DFT results

compound, space group, theory, result
ordered FeSi0.5Ge0.5, P4/mmm, PBEsol+DMFT, largest screened d-shell local moment in the paramagnetic phase 0.120 μ_B; maximum short-time (τ = 0) d-shell moment 1.613 μ_B; quasiparticle mass renormalisation 1.322
Sr2CoZnO2S2, P3m1, PBEsol+DMFT, largest screened d-shell local moment in the paramagnetic phase 2.814 μ_B; maximum short-time (τ = 0) d-shell moment 2.851 μ_B
RbFe2Te3, C2221, PBEsol+DMFT, largest screened d-shell local moment in the paramagnetic phase 2.487 μ_B; maximum short-time (τ = 0) d-shell moment 2.746 μ_B
Ti2Cr2C3N, R-3m, PBEsol+DMFT, largest screened d-shell local moment in the paramagnetic phase 0.419 μ_B; maximum short-time (τ = 0) d-shell moment 1.962 μ_B; quasiparticle mass renormalisation 1.461